Computed values

| Formula | Space group | Case | Method | Remark | Result |
|---|---|---|---|---|---|
| Al2WO6 | P4_2/mnm, tetragonal | conduction-band electrons | HSE06 + SOC | - | Seebeck coefficient at 600 K (doping 1e+18 per cm³) -599 μV/K; Seebeck coefficient at 600 K (doping 1e+19 per cm³) -402 μV/K; Seebeck coefficient at 600 K (doping 1e+20 per cm³) -212 μV/K; Seebeck coefficient at 600 K (doping 1e+21 per cm³) -71 μV/K |
| FeCo2Pt | - | (100) film, about 7 Å thick, with Cu for the outermost Fe | DFT-PBEsol | - | density of states within about 0.2 eV of the Fermi level 1.079 states/eV per atom; spin polarisation near the Fermi level -62.20 %; largest spin moment on one atom 2.699 μB |
| amorphous ZrO2 | - | Lu on Zr's site, mean over sites, Fermi level at the valence band's top, against hcp Lu and ω-Zr | DFT-r2SCAN | the same calculation in HSE06 failed its lab check; a learned potential made the glass | formation energy (charge 0) 2.23 eV; formation energy (charge -1) 2.64 eV |
| K2HgO2 | I4/mmm, tetragonal | - | DFT-r2SCAN | - | mean on site force constant (K) 44 N/m; mean on site force constant (Hg) 253 N/m; mean on site force constant (O) 145 N/m |
| Ba2Zn3In4Sn | P-4m2, tetragonal | - | DFT-r2SCAN | - | calculated band gap with spin-orbit coupling 0.00 eV |
| C14H15NO2 | Aea2, orthorhombic | - | r²SCAN+rVV10 | - | electrons per atom (filled shells, N 2p) 3.7; band centre from the valence band top (filled shells, N 2p) -6.22 eV |
| Pa-3 PtAs2(100) on Fd-3m ZnFe2O4(100) | - | - | r²SCAN+rVV10 with HSE06 band edges | - | valence offset (film less substrate) 1.56 eV |
| ordered Mg0.4Zn0.4Cd0.2S0.4Te0.6 | Cm, monoclinic | - | DFT-r2SCAN | - | mean electronic relative permittivity 5.893; long-wavelength refractive index (mean over directions) 2.428 |
| MgIn2 | Cmcm, orthorhombic | - | DFT-r2SCAN | - | states at the Fermi level 0.40 per eV per atom |
| Ce2AcUS8 | Pmmm, orthorhombic | - | DFT-HSE06 | - | calculated band gap 1.4 eV |
| ScZr4In5 | P4/mmm, tetragonal | - | DFT-r2SCAN | - | formation energy -0.5 eV per atom |
| La3HfN4 | Cmmm | - | DFT-r2SCAN | - | plasma frequency 4.03 eV; rms Fermi velocity 7.30 ×10⁵ m/s; resistivity times mean free path 22.1 ×10⁻¹⁶ Ω m²; lowest plasma frequency 3.80 eV; highest plasma frequency 4.18 eV; resistivity times mean free path along best axis 21.3 ×10⁻¹⁶ Ω m² |
| CuIBr3 | P-1, triclinic | - | DFT-HSE06 | - | sizes of the largest moments within atomic spheres (Cu) 0.54 μB; sizes of the largest moments within atomic spheres (Br) 0.15 μB |
| LiZnVO4 | R3, rhombohedral | - | r²SCAN+U | - | calculated band gap 3.8 eV |
| cuprite Cu2O | Pn-3m, cubic | diffusion of interstitial Na, +1 charge state | DFT-r2SCAN | - | migration barrier (in all three dimensions) 0.13 eV |
| Ti5MnAl2 | I4/mmm, tetragonal | - | DFT-r2SCAN | - | electrons per atom (filled shells, Ti 3d) 3.0; band centre from the Fermi level (filled shells, Ti 3d) -1.56 eV; electrons per atom (filled shells, Mn 3d) 5.8; band centre from the Fermi level (filled shells, Mn 3d) -1.87 eV; electrons per atom (filled shells, Al 3p) 2.6; band centre from the Fermi level (filled shells, Al 3p) -2.74 eV |
| SrCaF5 | P4/mmm, tetragonal | - | DFT-r2SCAN | - | electrons per atom (filled shells, F 2p) 5.6; band centre from the Fermi level (filled shells, F 2p) -1.31 eV |
| La2Ni3AuAs4 | P-4m2 | - | DFT-r2SCAN | - | colour CIELAB (L*) 74; colour CIELAB (a*) 1; colour CIELAB (b*) 4; colour CIELAB (C*) 4 |
| SrAl2B28 | P1, triclinic | - | r²SCAN shifted to the HSE06 gap | - | calculated onset above band gap 0.38 eV; onset of direct absorption at 10 per μm 3.34 eV; direct absorption at 589 nm 4.1 per μm; efficiency of an ideal solar cell 0.5 μm thick by direct absorption 22.2 % |
| Ge2SiO6 | Ibam, orthorhombic | - | DFT-r2SCAN | - | distance to the next valence band 0.13 eV |
| Au5InSb | P4/mmm, tetragonal | - | DFT-r2SCAN | - | elastic constant (C11) 119 GPa; elastic constant (C12) 99.3 GPa; elastic constant (C13) 98.6 GPa; elastic constant (C33) 130 GPa; elastic constant (C44) 19.4 GPa; elastic constant (C66) 21.1 GPa |
| Ni4Rh5 | I4/mmm, tetragonal | - | DFT-r2SCAN | - | mean Bader basin volume (Ni) 10.8 Å³; mean Bader basin volume (Rh) 14.1 Å³ |
| Cs3RhBr6 | C2/m | - | r²SCAN+rVV10 | - | electron effective mass 1.40 electron masses |
| GdCu2InO4 | P-3m1, trigonal | - | DFT-r2SCAN | - | electron density of states mass 0.58 m_e; effective density of conduction states at 300 K 1.1e+19 per cm³; distance to the next conduction band of its spin 2.16 eV; hole mass 3.4 m_e; hole density of states mass 11 m_e; effective density of valence states at 300 K 9e+20 per cm³ |
| CaPtZn | Pnma, orthorhombic | - | DFT-r2SCAN | metallic, and in good metals electrons carry most of the heat | bulk over shear modulus 2.81; longitudinal sound speed 3.89 km/s; transverse sound speed 1.91 km/s; mean sound speed 2.15 km/s; Debye temperature 237 K; minimum lattice thermal conductivity 0.59 W/(m K) |
| AgAl4 | P-6m2 | - | DFT-r2SCAN | - | lattice constant a 2.871 Å; lattice constant c 22.71 Å; density 4.421 g/cm³; mean distance to the nearest neighbour 2.803 Å |
| Zr5Ga2Bi | I4/mcm, tetragonal | - | DFT-r2SCAN | - | quadrupole coupling size (Bi) 61.2 MHz; highest NQR line (Bi) 10.2 MHz |
| Ca8Al | I4/mmm, tetragonal | - | DFT-r2SCAN | - | mean Bader basin volume (Ca) 33.7 Å³; mean Bader basin volume (Al) 69.0 Å³ |
| Au(001) on Al2O3(100) (β-gallia structure) | - | - | r²SCAN+rVV10 | - | spacing 2.84 Å |
| K3MgCdBiO6 | C2, monoclinic | lattice fixed to that of K3MgCoBiO6 | DFT-PBEsol | - | calculated smallest direct gap 1.682 eV |
| CsTmZnSe3 | Cmcm | at 300 K | r²SCAN+rVV10 | - | frequency below which heat is carried in 100 nm grains (50%) 46 cm-1; frequency below which heat is carried in 100 nm grains (90%) 135 cm-1 |
| Mo5Ge3 | I4/mcm, tetragonal | [001] axis strained uniaxially by +0.75% | DFT-PBEsol | - | density of states within about 0.4 eV of the Fermi level 0.686 states/eV per atom; energy relative to the unstrained cell 0.804 meV/atom; uniaxial stress, positive in tension 2.228 GPa |